First-principles data

Hf2RhAl3 (R-3m) by r2SCAN meta-GGA => unit cell volume (hexagonal axes) 299.6 Å³, number of atoms in the cell 18
Cd5S4Te (P3m1) by Stillinger-Weber (force field) => cell volume (20 atoms) 529.2 Å³, volume per atom 26.46 Å³
Ac₄Ni₄Hf₃Sn₄F₈ (P3̄m1) by HSE06 hybrid DFT => unit cell volume 426.7 Å³, number of atoms in the cell 23
PdTa₂S₆ (C2/m) by HSE06+D3 => cell volume V (18 atoms) 326.9 Å³
RbHClF (Pmc2₁) by r2SCAN meta-GGA => cell volume 170.6 Å³, number of atoms in the cell 8
Co (Fm-3m) by SevenNet-l3i5 (machine-learned potential) => unit cell volume (4 atoms) 43.76 Å³
Y₃Mg₂In (P4/mmm) by r2SCAN+SOC => unit cell volume 163.2 Å³, number of formula units Z 1
Sc₂SiTe (R3̄m) by DFT (PBEsol) => unit cell volume (hexagonal axes) 265.8 Å³, number of formula units Z 3, volume per atom 22.15 Å³